Pt3SnTe8 in P-3m1 ((0001) plane strained biaxially by +2%) was studied in LDA, where its density of electronic states g(E) within roughly 0.4 eV on either side of the Fermi level equals 0.404 states/eV per atom.

Ru_Co in CoHfMoTi in F-43m (1/8 substitution) was studied in PBEsol, where its density of electronic states g(E) within roughly 0.4 eV on either side of the Fermi level equals 0.935 states/eV per atom.

InNb15 in Pm-3m was studied in PBEsol, where its density of electronic states g(E) within roughly 0.4 eV on either side of the Fermi level equals 1.097 states/eV per atom.

In4SiS3 in Cmmm was studied in r2SCAN+D4, where its density of electronic states g(E) within roughly 0.4 eV on either side of the Fermi level equals 0.278 states/eV per atom and its energy relative to the I4/mmm ordering equals 33.87 meV atom⁻¹.